DFT results

When SnSi₁₁ [Pmm2] is calculated with PET-OMAD-S (machine-learned potential), the lowest optical phonon frequency at Γ (imaginary shown as negative) is 61.54 cm⁻¹, the mean coefficient of linear thermal expansion at T = 300 K is 1.617 10⁻⁶/K, the average Grüneisen parameter at 300 K is 0.245, the constant-pressure heat capacity at 300 K is 246.6 J/(mol K) and the absolute entropy at 298.15 K is 273.2 J/(mol K).

We ran r2SCAN+rVV10 on SrCuCrTe₃ [Cmcm] and found that its distance to the convex hull is 86 meV/atom, its cohesive energy is 3.71 eV per atom, its DOS(EF) is 0.17 per eV per atom, its unrenormalised electronic heat capacity coefficient is 2.40 mJ/(mol K²), its crystal density is 6.29 g cm⁻³ and its formation energy per atom including spin-orbit coupling is -0.817 eV per atom.